Ba<sub>2</sub>FeN<sub>2</sub> (space group C2/m); r2SCAN + SOC; iron orbital moment m<sub>orb</sub> for the [1 0 −0.57] spin direction 0.037 Bohr magnetons; iron orbital moment m<sub>orb</sub> for the [0.51 0 1] spin direction 0.040 Bohr magnetons
YCo<sub>4</sub>P<sub>2</sub> (space group P4<sub>2</sub>/mnm); r2SCAN + SOC; Co orbital moment for magnetization along the c axis 0.063 Bohr magnetons; m<sub>orb</sub>(Co) for M ∥ a 0.058 Bohr magnetons
La<sub>2</sub>TiVO<sub>6</sub> (space group P2<sub>1</sub>/c); r2SCAN + SOC; orbital moment μ<sub>L</sub> of V for b-axis magnetisation -0.024 Bohr magnetons
Sc<sub>2</sub>MoFe<sub>3</sub> (space group P6<sub>3</sub>/mmc); r2SCAN + SOC; Sc orbital moment for magnetization along the c axis -0.004 Bohr magnetons; m<sub>orb</sub>(Sc) for M ∥ a 0.000 Bohr magnetons
CuMnS<sub>2</sub> (space group R3m); r2SCAN + SOC; orbital moment μ<sub>L</sub> of Cu for b-axis magnetisation 0.003 Bohr magnetons
Hf<sub>6</sub>FeBi<sub>2</sub> (space group P-62m); r2SCAN + SOC; Fe orbital moment for magnetization along the c axis 0.060 Bohr magnetons; orbital magnetic moment of iron with spins along [120] 0.047 Bohr magnetons
Co2RuIr9 (space group P4/mmm); r2SCAN + SOC; m<sub>orb</sub>(Ru) for M ∥ a 0.009 Bohr magnetons
InCrF<sub>6</sub> (space group R-3); r2SCAN + SOC; Cr orbital moment for magnetization along the c axis -0.028 Bohr magnetons; m<sub>orb</sub>(Cr) for M ∥ a -0.028 Bohr magnetons
BaSrMnCu2As2O2 (space group I4mm); r2SCAN + SOC; Cu orbital moment for magnetization along the c axis 0.006 Bohr magnetons; m<sub>orb</sub>(Cu) for M ∥ a 0.002 Bohr magnetons
CrFeCo<sub>6</sub> (space group P-6m2); r2SCAN + SOC; m<sub>orb</sub>(Cr) for M ∥ a -0.008 Bohr magnetons
Cr3MnRh4 (space group I4/mmm); r2SCAN + SOC; Rh orbital moment for magnetization along the c axis 0.003 Bohr magnetons; m<sub>orb</sub>(Rh) for M ∥ a 0.001 Bohr magnetons
CoZnAs (space group P4/nmm); r2SCAN + SOC; Co orbital moment for magnetization along the c axis 0.039 Bohr magnetons
Cr<sub>3</sub>SnS<sub>8</sub> (space group R-3m); r2SCAN + SOC; Sn orbital moment for magnetization along the c axis -0.001 Bohr magnetons; m<sub>orb</sub>(Sn) for M ∥ a -0.002 Bohr magnetons
SrMnIrO<sub>6</sub> (space group P312); r2SCAN + SOC; orbital magnetic moment of manganese with spins along [1 −1 0] -0.018 Bohr magnetons
tetrataenite (FeNi); r2SCAN + SOC; Ni orbital moment for magnetization along the c axis 0.039 Bohr magnetons; m<sub>orb</sub>(Ni) for M ∥ a 0.040 Bohr magnetons
Fe<sub>2</sub>HfSb (space group P6<sub>3</sub>/mmc); r2SCAN + SOC; Fe orbital moment for magnetization along the c axis 0.066 Bohr magnetons; Hf orbital moment for magnetization along the c axis -0.008 Bohr magnetons; orbital magnetic moment of iron with spins along [120] 0.069 Bohr magnetons
MnCoSn4 (space group I4/m); r2SCAN + SOC; Co orbital moment for magnetization along the c axis 0.047 Bohr magnetons; m<sub>orb</sub>(Co) for M ∥ a 0.062 Bohr magnetons
Ti<sub>2</sub>Fe<sub>21</sub>B<sub>6</sub> (space group Fm-3m); r2SCAN + SOC; m<sub>orb</sub>(Ti) for M ∥ a -0.020 Bohr magnetons
NiRhPtZn (space group I-4m2); r2SCAN + SOC; Ni orbital moment for magnetization along the c axis 0.076 Bohr magnetons
Mo<sub>2</sub>CrRh<sub>9</sub> (space group P4/mmm); r2SCAN + SOC; Mo orbital moment for magnetization along the c axis -0.011 Bohr magnetons; m<sub>orb</sub>(Mo) for M ∥ a -0.008 Bohr magnetons
Nb<sub>2</sub>Co<sub>2</sub>Ga (space group P4/mbm); r2SCAN + SOC; Co orbital moment for magnetization along the c axis 0.039 Bohr magnetons; m<sub>orb</sub>(Nb) for M ∥ a 0.000 Bohr magnetons; m<sub>orb</sub>(Co) for M ∥ a 0.040 Bohr magnetons
MnIr<sub>3</sub> (space group I4/mmm); r2SCAN + SOC; Mn orbital moment for magnetization along the c axis 0.066 Bohr magnetons
Ta<sub>6</sub>FeAl (space group Pm-3); r2SCAN + SOC; m<sub>orb</sub>(Fe) for M ∥ a 0.068 Bohr magnetons
Cs<sub>2</sub>CuVCl<sub>6</sub> (space group P-3m1); r2SCAN + SOC; V orbital moment for magnetization along the c axis -0.022 Bohr magnetons; m<sub>orb</sub>(Cu) for M ∥ a 0.049 Bohr magnetons; m<sub>orb</sub>(V) for M ∥ a -0.038 Bohr magnetons
MgCoTeO<sub>6</sub> (space group P-31c); r2SCAN + SOC; cobalt orbital moment m<sub>orb</sub> for the [0.15 0 1] spin direction 0.010 Bohr magnetons; cobalt orbital moment m<sub>orb</sub> for the [1 0 −0.04] spin direction 0.050 Bohr magnetons
Co<sub>2</sub>InGa (space group P4/mmm); r2SCAN + SOC; m<sub>orb</sub>(Co) for M ∥ a 0.059 Bohr magnetons; Co orbital moment for magnetization along the c axis 0.055 Bohr magnetons
W<sub>3</sub>MoFe<sub>8</sub> (space group P3m1); r2SCAN + SOC; Mo orbital moment for magnetization along the c axis -0.017 Bohr magnetons; m<sub>orb</sub>(Mo) for M ∥ a -0.020 Bohr magnetons
ScZrFeRh (space group P4mm); r2SCAN + SOC; Rh orbital moment for magnetization along the c axis 0.008 Bohr magnetons
TaVFe<sub>2</sub> (space group P4/mmm); r2SCAN + SOC; Ta orbital moment for magnetization along the c axis -0.013 Bohr magnetons; Fe orbital moment for magnetization along the c axis 0.060 Bohr magnetons; m<sub>orb</sub>(V) for M ∥ a -0.030 Bohr magnetons; m<sub>orb</sub>(Fe) for M ∥ a 0.059 Bohr magnetons
MoFe<sub>5</sub> (space group F-43m); r2SCAN + SOC; m<sub>orb</sub>(Mo) for M ∥ a -0.020 Bohr magnetons
Sc4CoIr2 (space group R-3m); r2SCAN + SOC; m<sub>orb</sub>(Co) for M ∥ a 0.057 Bohr magnetons; m<sub>orb</sub>(Ir) for M ∥ a 0.007 Bohr magnetons; orbital magnetic moment of cobalt with spins along [241] 0.052 Bohr magnetons; orbital magnetic moment of iridium with spins along [241] 0.006 Bohr magnetons
VCoNiZn (space group P4mm); r2SCAN + SOC; V orbital moment for magnetization along the c axis 0.002 Bohr magnetons; Co orbital moment for magnetization along the c axis 0.036 Bohr magnetons; m<sub>orb</sub>(V) for M ∥ a 0.004 Bohr magnetons; m<sub>orb</sub>(Co) for M ∥ a 0.039 Bohr magnetons; m<sub>orb</sub>(Ni) for M ∥ a 0.018 Bohr magnetons